First-principles data

We ran DFT-r2SCAN on hexagonal Zn₅Zr (space group P6/mmm) and found that its absorption of a small sphere in water (400 to 700 nm) is 12 μm²/μm³ and its absorption of a small sphere in water (700 to 1350 nm) is 5.0 μm²/μm³.

We ran DFT-r2SCAN on orthorhombic SnAu₅ (space group Cmmm) and found that its absorption of a small sphere in water (400 to 700 nm) is 22 μm²/μm³ and its absorption of a small sphere in water (700 to 1350 nm) is 2.6 μm²/μm³.

We ran DFT-r2SCAN on monoclinic Mo₂Y₂Si₂C (space group C2/m) and found that its absorption of a small sphere in water (400 to 700 nm) is 14 μm²/μm³ and its absorption of a small sphere in water (700 to 1350 nm) is 5.0 μm²/μm³.

We ran r2SCAN+rVV10 on Y6MgTe8 (space group Fm-3m) and found that its absorption of a small sphere in water (400 to 700 nm) is 5.5 μm²/μm³ and its absorption of a small sphere in water (700 to 1350 nm) is 24 μm²/μm³.

When hexagonal GaZn₂Ni (space group P6₃/mmc) is calculated with DFT-r2SCAN, the absorption of a small sphere in water (400 to 700 nm) is 12 μm²/μm³ and the absorption of a small sphere in water (700 to 1350 nm) is 6.5 μm²/μm³.

When tetragonal BiCuSrSb (space group P4/nmm) is calculated with r2SCAN+rVV10, the absorption of a small sphere in water (400 to 700 nm) is 24 μm²/μm³ and the absorption of a small sphere in water (700 to 1350 nm) is 5.1 μm²/μm³.

We ran DFT-r2SCAN on hexagonal InCuDy (space group P-62m) and found that its absorption of a small sphere in water (400 to 700 nm) is 16 μm²/μm³ and its absorption of a small sphere in water (700 to 1350 nm) is 5.0 μm²/μm³.

We ran DFT-r2SCAN on Nb8Al (space group Fmmm) and found that its absorption of a small sphere in water (400 to 700 nm) is 14 μm²/μm³ and its absorption of a small sphere in water (700 to 1350 nm) is 2.8 μm²/μm³.